{"formula": "amorphous O-Hf-Si-N (18.2 at.% Hf, 18.2 at.% Si and 18.2 at.% N, balance O)", "case": "manganese-for-silicon substitution", "xc": "HSE", "remark": "this method missed its lab check in oxides; a learned potential made the glass", "standard deviation of the vertical 0 → -1 trap level above the valence band edge, taken over sites [eV]": 0.36, "standard deviation of the vertical -1 → -2 trap level above the valence band edge, taken over sites [eV]": 0.13, "standard deviation of the vertical -2 → -1 trap level above the valence band edge, taken over sites [eV]": 0.31}
{"formula": "amorphous ZrSiO4", "case": "Bi on Zr's site", "xc": "HSE", "remark": "this method missed its lab check; a learned potential made the glass", "standard deviation of the vertical +1 → 0 trap level above the valence band edge, taken over sites [eV]": 0.32, "standard deviation of the vertical 0 → +1 trap level above the valence band edge, taken over sites [eV]": 0.24, "standard deviation of the vertical 0 → -1 trap level above the valence band edge, taken over sites [eV]": 0.30, "standard deviation of the vertical -1 → 0 trap level above the valence band edge, taken over sites [eV]": 0.05, "standard deviation of the vertical -2 → -1 trap level above the valence band edge, taken over sites [eV]": 0.40}
{"formula": "amorphous O-In-Ga-Zn (14.3 at.% In, 14.3 at.% Ga and 14.3 at.% Zn, balance O)", "case": "silver-for-indium substitution", "xc": "HSE", "remark": "this method missed its lab check; a learned potential made the glass; often inside a band", "standard deviation of the vertical 0 → -1 trap level above the valence band edge, taken over sites [eV]": 0.28, "standard deviation of the vertical -1 → -2 trap level above the valence band edge, taken over sites [eV]": 0.43}